We ran r2SCAN meta-GGA on silver vanadium phosphorus oxide (No. 12) and found that its electric field gradient (EFG) V_zz at phosphorus nuclei is -1.14 ×10²¹ V/m² and its asymmetry parameter of the electric field gradient at P is 0.64.
When FeGe2 (I4/mcm) (at 600 K) is calculated with r2SCAN meta-GGA, the median heat-carrier MFP is 12 nm, the median v_g (heat carriers) is 3.0 km s⁻¹ and the median phonon scattering time for heat-carrying modes is 3.7 ps.
We ran r²SCAN+U on Sr2CaCu2O4Cl2 (I4/mmm) and found that its E_f is -2.28 eV atom⁻¹.
We ran SevenNet-0 (machine-learned potential) on Ge3Nb4Ni4Si (No. 107) (under uniaxial strain of +0.75% in the [110] direction) and found that its lowest ω_opt(Γ) (< 0 if imaginary) is 55.46 cm-1.